Computed values

LiMgRhSi (F-43m) by r2SCAN -> B0 114 GPa
Pd6Au5Bi (Immm) by r2SCAN -> B0 154 GPa
MgCdSi2Sb2As2 (C2) by Hartree-Fock -> B0 59 GPa
Cd2ZnSeTe2 (Imm2) by PET-OMAD-S (machine-learned potential) -> B0 46 GPa
CaY3In4 (R-3m) by r2SCAN -> B0 56 GPa
Sc4NiGa12 (Im-3m) by r2SCAN -> B0 94 GPa
LaTaO4 (P21/c) by r2SCAN -> B0 146 GPa
Hf7CrZn4N4 (Cm) by MACE-MPA-0 (machine-learned potential) -> B0 126 GPa